Simulation summary

compound & symmetry & theory & result \\
\hline
AsFeO₃ & R3m & SevenNet-0 (machine-learned potential) & cell volume (hexagonal axes) 208.5 Å³; number of formula units Z 3 \\
Mg₂Hg₂SeTe₃ & P4̄m2 & DFT-HSE06 & cell volume V 264.2 Å³; number of formula units Z 1 \\
ordered RbLiTe₀.₇₅Se₀.₂₅ & I4mm & DFT-r2SCAN & volume of the conventional unit cell 748.0 Å³; number of atoms in the cell 24 \\
double perovskite La₂FeCoO₆ & R3̄ & DFT-PBEsol & unit cell volume (hexagonal axes, 30 atoms) 334.7 Å³ \\
CdPb₂Te₃ & C2 & DFT-PBEsol & unit cell volume 392.0 Å³; number of formula units Z 2 \\
SnSi₄C & Imm2 & PET-OMAD-S (machine-learned potential) & unit-cell volume 220.2 Å³; number of atoms in the cell 12; volume per atom 18.35 Å³ \\
LuTaO₄ & P2/c & DFT-PBEsol & unit cell volume 140.9 Å³; number of atoms in the cell 12 \\
Sr₂BiI & Imma & DFT-r2SCAN & volume of the conventional unit cell 1296 Å³; number of atoms in the cell 32 \\
ordered Hf₀.₅Zr₁.₅In & P3̄m1 & DFT-PBEsol & unit cell volume 128.8 Å³; number of atoms in the cell 6 \\
Ca2YSe3 & C2/m & DFT (LDA) & conventional cell volume (Z = 2) 281.9 Å³ \\
SeO2 & C2/c & PBEsol+D3(BJ) & conventional cell volume 175.5 Å³; number of formula units Z 4 \\
V2O5 & Fdd2 & DFT-r2SCAN & cell volume V (Z = 8) 1019 Å³ \\